First-principles data

Compound  Space group  Functional  Remark  Result
HfIr  P4/mmm  PBEsol+SOC  -  cell volume V (Z = 1) 33.88 Å³
In2GaAlO6  Cm  DFT-PBEsol  -  cell volume V 232.1 Å³; number of atoms in the cell 20
LaInAl  P63/mmc  hybrid DFT (HSE06)  doubtful: it relaxed to a cell whose proportions differ from the given one's by over 8%  cell volume V 158.9 Å³; number of atoms in the cell 6
YCo2BSi  I4mm  SevenNet-l3i5 (machine-learned potential)  -  cell volume V 131.8 Å³; number of formula units Z 2
ZrTaNb4N6  C2/m  DFT (r2SCAN)  -  cell volume V 263.5 Å³; number of formula units Z 2
KZnSH  R-3m  r2SCAN+D3(BJ)-ATM+SOC  -  cell volume V (hexagonal axes) 461.2 Å³; number of formula units Z 6
YPt2Zn  P4/mmm  HISS  -  cell volume V 69.68 Å³; number of formula units Z 1; volume per atom 17.42 Å³
LiAgCdGeSe3Te  P1  DFT-PBEsol  -  cell volume V 208.6 Å³; number of formula units Z 1
Sc4NiIrCu2  R-3m  DFT (r2SCAN)  -  cell volume V (hexagonal axes, Z = 3) 396.2 Å³
Tl2InBr3  R-3c  r2SCAN+rVV10  -  cell volume V (hexagonal axes) 1272 Å³; number of formula units Z 6
Rb2TlTb3S6  C2/m  DFT-PBEsol  -  cell volume V 626.9 Å³; number of formula units Z 2; volume per atom 26.12 Å³
ZnSbCl7  P-1  r2SCAN+rVV10  -  cell volume V 448.2 Å³; number of atoms in the cell 18
Zr3PdPt2Zn2Al  Amm2  DFT (r2SCAN)  -  cell volume V (18 atoms) 313.9 Å³
sodium selenate  Fddd  DFT-PBE  -  cell volume V 820.4 Å³; number of atoms in the cell 56
Ca8In3  P-1  r2SCAN+rVV10  -  cell volume V 723.1 Å³; number of atoms in the cell 22; volume per atom 32.87 Å³
WC-type zirconium monosulfide  -  DFT-PBEsol  -  cell volume V (2 atoms) 34.56 Å³; volume per atom 17.28 Å³
HfZrNi2Si4  P4mm  HSE12  -  cell volume V 119.0 Å³; number of formula units Z 1
V2PO5  C2/c  PBE+U  -  cell volume V (Z = 4) 377.6 Å³; volume per atom 11.80 Å³
LiAg3HfSe4  P-43m  DFT (r2SCAN)  -  cell volume V (Z = 1) 237.4 Å³
RhPdIn2  Fm-3m  DFT (r2SCAN)  -  cell volume V 271.0 Å³; number of atoms in the cell 16
CsVCl6  C2/m  PET-OMat-S (machine-learned potential)  -  cell volume V 543.7 Å³; number of formula units Z 2; volume per atom 33.98 Å³
Cu2ZnHfO4  P-3m1  DFT-PBEsol  -  cell volume V (Z = 1) 99.28 Å³
HfZrTi6Mn4  I4/mmm  hybrid DFT (HSE06)  -  cell volume V (24 atoms) 369.5 Å³
Mn4Rh4CoIr3Si4  P-43m  DFT-PBEsol  -  cell volume V (16 atoms) 204.7 Å³
TaNb5Ru2  I4/mmm  DFT-PBEsol  -  cell volume V 263.8 Å³; number of formula units Z 2
Ag2CdSiSe3S  Cm  r2SCAN+rVV10  -  cell volume V 389.4 Å³; number of formula units Z 2
K3NaW2Tc2O12  I-42d  r2SCAN+rVV10  -  cell volume V 948.8 Å³; number of atoms in the cell 80
indium(I) tetrafluoroborate  Pnma  DFT (r2SCAN)  -  cell volume V 369.6 Å³; number of atoms in the cell 24; volume per atom 15.40 Å³
La2FeIr4Si3  P-4m2  DFT (r2SCAN)  not the ground state  cell volume V 176.4 Å³; number of formula units Z 1; volume per atom 17.64 Å³
CaPd2Sn  P4/mmm  DFT (LDA)  -  cell volume V 72.11 Å³; number of formula units Z 1
CsRb2Ca2Cl7  I4/mmm  r2SCAN+rVV10  -  cell volume V (24 atoms) 765.8 Å³
AgAlPt2F12  P-1  DFT-PBEsol  -  cell volume V (16 atoms) 212.3 Å³